First-principles data

KTaMoO<sub>6</sub> (space group R3m, No. 160)
functional: LDA
net moment: 0.00 μB/formula unit

Fe5Co3Pt2 (space group P4/mmm)
functional: LDA
remark: another spin order may be lower
net moment: 19.09 μB/formula unit

CdIn<sub>2</sub>SnBi<sub>4</sub> (space group I-42m, No. 121)
functional: r2SCAN+rVV10
net moment: 0.00 μB/formula unit

Pt<sub>3</sub>AgNi<sub>4</sub> (space group P2/m, No. 10)
functional: TASK
remark: another spin order may be lower
net moment: 3.95 μB/formula unit

ScReSi (space group P-62m, No. 189)
functional: PBE
net moment: 0.00 μB/formula unit

FeCo (space group R-3m, No. 166)
functional: PBEsol
net moment: 4.42 μB/formula unit

ZrCd<sub>7</sub> (space group Fm-3m, No. 225)
functional: r2SCAN
net moment: 0.00 μB/formula unit

Mn<sub>3</sub>SeTe<sub>2</sub> (space group Imm2, No. 44)
functional: PBEsol
remark: another spin order may be lower
net moment: 14.55 μB/formula unit

Zr<sub>3</sub>Al<sub>6</sub>Ge (space group Cmmm, No. 65)
functional: r2SCAN
net moment: 0.00 μB/formula unit

Fe<sub>2</sub>MnNi<sub>5</sub> (space group Pmmm, No. 47)
functional: PBEsol
remark: another spin order may be lower
net moment: 11.43 μB/formula unit

Sc<sub>2</sub>IrCrO<sub>8</sub> (space group Cmmm, No. 65)
functional: HSE06
remark: other calculations of this phase find no net moment
net moment: 3.00 μB/formula unit

Sc<sub>2</sub>Fe<sub>3</sub>Co (space group P-43m, No. 215)
functional: r2SCAN
net moment: 6.65 μB/formula unit

SrN<sub>4</sub> (space group I4<sub>1</sub>/amd, No. 141)
functional: r2SCAN+rVV10
net moment: 0.00 μB/formula unit

Ta<sub>2</sub>Re<sub>2</sub>STe<sub>7</sub> (space group P3m1, No. 156)
functional: r2SCAN+rVV10
remark: another spin order may be lower
net moment: 2.93 μB/formula unit

FePt<sub>2</sub>Cd (space group P4/mmm, No. 123)
functional: HISS
remark: other calculations of this phase find no net moment
net moment: 3.87 μB/formula unit

Zr<sub>5</sub>Ge<sub>3</sub> (space group P6<sub>3</sub>/mcm, No. 193)
functional: r2SCAN+rVV10
net moment: 0.00 μB/formula unit